Computed values

SnMnSr4O8 (space group P4/mmm) / DFT-HSE06 / theoretical direct band gap 1.91 eV / theoretical energy gap including spin-orbit interaction 1.91 eV
zinc-blende GaSb (space group F-43m) / HSE06+D3 / theoretical direct band gap 1.11 eV / theoretical energy gap including spin-orbit interaction 0.86 eV / density 5.75 g/cc / signed distance to the hull of all other phases (positive above) -186 meV/atom [measured: band gap 0.72 eV (sphalerite, at Γ), band gap 0.72 eV (sphalerite), density 5.619 g/cm³ (single crystal, 293 K)]
PtSe2Br6 (space group P-1) / DFT-HSE06 / theoretical direct band gap 2.45 eV / theoretical energy gap including spin-orbit interaction 2.27 eV / theoretical minimum vertical band gap in the presence of SOC 2.29 eV
Cd3O2F2 (space group P21/c) / DFT-HSE06 / theoretical direct band gap 2.53 eV / theoretical energy gap including spin-orbit interaction 2.40 eV
GeSbP (space group Pm) / r²SCAN+rVV10 / theoretical direct band gap 0.38 eV / theoretical energy gap including spin-orbit interaction 0.22 eV
Cu3Sr2O5 (space group Cmmm) / DFT-HSE06 / theoretical direct band gap 3.11 eV
ScLa3O6 (space group R-3) / DFT-HSE06 / theoretical direct band gap 5.63 eV / density 5.64 g/cc
Rb2Zn3PtF12 (space group R-3m) / DFT-HSE06 / theoretical direct band gap 4.09 eV / theoretical energy gap including spin-orbit interaction 4.10 eV / theoretical minimum vertical band gap in the presence of SOC 4.14 eV
Lu(NO3)(OH)2 (space group P21) / DFT-HSE06 / theoretical direct band gap 5.61 eV / theoretical energy gap including spin-orbit interaction 5.56 eV
beta-lithium sulfate / DFT-HSE06 / theoretical direct band gap 8.12 eV / density 2.21 g/cc / signed distance to the hull of all other phases (positive above) -158 meV/atom [measured: density 2.22 g/cm³ (monoclinic)]
ThZnN2 (space group R-3m) / DFT-HSE06 / theoretical direct band gap 3.12 eV / density 7.44 g/cc / signed distance to the hull of all other phases (positive above) -7 meV/atom
PdTlRbBr4 (space group Pmmm) / DFT-HSE06 / theoretical direct band gap 2.20 eV / theoretical energy gap including spin-orbit interaction 2.12 eV / theoretical minimum vertical band gap in the presence of SOC 2.18 eV
CrMnGd2O6 (space group P2_1/c) / r²SCAN+U / theoretical direct band gap 1.04 eV
ScNaAt4 (space group P2/m) / DFT-HSE06 / theoretical direct band gap 2.14 eV / theoretical energy gap including spin-orbit interaction 1.28 eV / theoretical minimum vertical band gap in the presence of SOC 1.28 eV
Ti2PbSrO6 (space group Amm2) / DFT-HSE06 / theoretical direct band gap 3.00 eV / theoretical energy gap including spin-orbit interaction 2.99 eV [measured: Pb0.5Sr0.5TiO3 (alloy): optical gap 3.55 eV (film)]
rock-salt barium sulfide, geometry from r2SCAN plus rVV10 nonlocal correlation / G0W0 from r²SCAN, plus r²SCAN's shift by spin-orbit coupling / theoretical direct band gap 3.93 eV [measured: smallest direct gap 3.94 eV (NaCl structure, 2 K, at X)]